Calculated properties

r2SCAN+U+rVV10 predicts that monoclinic manganese(III) phosphate (No. 14) has a unit cell volume of 265.7 Å³ and a number of formula units Z of 4.
PET-OMat-S (machine-learned potential) predicts that monoclinic CoCaCl5 (No. 15) has a unit cell volume of 666.6 Å³ and a number of formula units Z of 4.
BEEF-vdW gives orthorhombic potassium triniobate (No. 63) a unit cell volume (48 atoms) of 758.9 Å³.
rev-vdW-DF2 gives LiCu3Ru2S6 (C2/m) a unit cell volume (Z = 2) of 451.7 Å³.
r²SCAN predicts that tetragonal AgBaLiSiO4 (No. 82) has a unit cell volume of 212.5 Å³, a number of formula units Z of 2 and a volume per atom of 13.28 Å³.
r²SCAN gives rhombohedral RhMn2N (No. 166) a unit cell volume (hexagonal axes) of 139.1 Å³ and a number of formula units Z of 3.
GGA-PBEsol predicts that rhombohedral AgLi3Cl4 (No. 160) has a unit cell volume (hexagonal axes, Z = 3) of 514.1 Å³ and a volume per atom of 21.42 Å³.
r2SCAN+rVV10 predicts that rhombohedral indium monosulfide (No. 166) has a unit cell volume (hexagonal axes, 12 atoms) of 317.4 Å³ and a volume per atom of 26.45 Å³.
GGA-PBEsol predicts that Mg2Pd3Sb (P-3m1) has a unit cell volume of 98.07 Å³ and a number of atoms in the cell of 6.
r²SCAN predicts that monoclinic Al6P3Sb2As (No. 6) has a unit cell volume of 283.3 Å³, a number of atoms in the cell of 12 and a volume per atom of 23.61 Å³.
GGA-PBEsol predicts that orthorhombic Be3CdSeTe3 (No. 38) has a unit cell volume of 377.0 Å³, a number of atoms in the cell of 16 and a volume per atom of 23.56 Å³.
r²SCAN gives BaGe6N8 (Imm2) a unit cell volume (Z = 2) of 429.9 Å³.
r2SCAN+U predicts that orthorhombic ferric oxide (No. 74) has a unit cell volume (Z = 16) of 880.8 Å³ and a volume per atom of 11.01 Å³.
r²SCAN predicts that monoclinic InRuSe4 (No. 14) has a unit cell volume (12 atoms) of 264.3 Å³ and a volume per atom of 22.03 Å³.
r²SCAN gives orthorhombic Mo4Gd4O11 (No. 55) a unit cell volume of 994.1 Å³ and a number of formula units Z of 4.
PET-OMat-S (machine-learned potential) predicts that monoclinic Ge3N2P2 (No. 11) has a unit cell volume (Z = 2) of 241.9 Å³.